Simulation summary

At the r2SCAN meta-GGA level, LaCeH2Te2 (P-6m2) shows a unit cell volume of 135.8 Å³, a number of atoms in the cell of 6 and a volume per atom of 22.64 Å³.

According to r2SCAN meta-GGA, hexagonal SnAlTi<sub>6</sub> (P-6m2, #187) has a conventional cell volume of 138.0 Å³, a number of formula units Z of 1 and a volume per atom of 17.25 Å³.

At the r2SCAN+rVV10 level, AgTaSb2Te6 (Cm) shows a unit-cell volume of 1782 Å³ and a number of formula units Z of 6.

According to r2SCAN+rVV10, tetragonal V<sub>2</sub>O<sub>2</sub>F (I4/mmm, #139) has a volume of the unit cell (Z = 2) of 104.5 Å³.

At the PET-OMat-S (machine-learned potential) level, tetragonal Hf<sub>4</sub>ScN<sub>4</sub> (I4/m, #87) shows a unit cell volume of 233.9 Å³ and a number of formula units Z of 2.

At the SCAN level, WC-type NbN shows a unit cell volume (Z = 1) of 22.07 Å³ and a volume per atom of 11.04 Å³.

At the r2SCANh level, Cu2HgGeSeS3 (Cm) shows a unit-cell volume (16 atoms) of 329.9 Å³ and a volume per atom of 20.62 Å³.

According to DFT (PBE), monoclinic RbKCs<sub>2</sub>S<sub>6</sub> (Cm, #8) has a cell volume (20 atoms) of 668.4 Å³.

According to PBE0, spinel Ga<sub>2</sub>ZnO<sub>4</sub> (Fd-3m, #227) has a conventional cell volume (Z = 8) of 578.5 Å³.

At the GFN1-xTB (tight binding) level, trigonal ordered WS<sub>1.75</sub>Se<sub>0.25</sub> (P3m1, #156) (remark: doubtful: it relaxed to a cell whose proportions differ from the given one's by over 8%) shows a unit-cell volume of 207.0 Å³ and a number of atoms in the cell of 12.

According to PBE+U, orthorhombic Mn<sub>2</sub>Na<sub>2</sub>Si<sub>2</sub>O<sub>7</sub> (Ama2, #40) has a cell volume V (Z = 4) of 708.2 Å³.

According to HSE06 hybrid DFT, cubic MgS<sub>2</sub> (Pa-3, #205) has a cell volume of 227.0 Å³, a number of atoms in the cell of 12 and a volume per atom of 18.92 Å³.